When Y5Bi4As (I4/mmm) is calculated with HSE06, the calculated band gap is 0.00 eV.
When CaGa2B2O7 (Cmcm) is calculated with DD-r2SCANH with spin-orbit coupling, the calculated band gap is 7.94 eV.
We ran TPSS on Ta2WNb (F-43m) and found that its calculated band gap is 0.00 eV.
When NaBa3Ir2O9 (P6_3/mmc) is calculated with r2SCAN, the calculated band gap is 0.33 eV.
We ran r2SCAN on GaAl3InBAs6 (Cm) and found that its calculated band gap is 0.58 eV.
We ran HSE06 on Rb2YbMgSb2 (P-4m2) and found that its calculated band gap is 1.56 eV.
We ran r2SCAN on Nb5MnPt4 (P4/mmm) and found that its calculated band gap is 0.00 eV.
When Ba3RaF8 (Pm-3m) is calculated with HSE06, the calculated band gap is 8.31 eV.
When PbTiS3 (Pnma) is calculated with HSE06, the calculated band gap is 1.25 eV.
As measured, Ba2BiInS5 (Cmc21) has a band gap of 1.55 eV. When Ba2BiInS5 (Cmc2_1) (on the r2SCAN+rVV10 structure) is calculated with DD-RSH-CAM with spin-orbit coupling, the calculated band gap is 2.40 eV.
We ran CAM-B3LYP on Au3TaTe4 (P-43m) (on the lattice of Ag3TaTe4) and found that its calculated band gap is 4.01 eV.
When Cs2Hg2Te3 (C2/m) is calculated with GW (G0W0 from r2SCAN), the calculated band gap is 1.10 eV.
When Ba4VN4 (P-1) is calculated with r2SCANh, the calculated band gap is 0.49 eV.
When Tl2PbTa2O7 (I4/mmm) is calculated with HSE06, the calculated band gap is 3.02 eV.
We ran r2SCAN on Sc5Ni4Si6 (Immm) and found that its calculated band gap is 0.00 eV.
When Rb5AuSb2 (R-3m) is calculated with HSE06, the calculated band gap is 1.43 eV.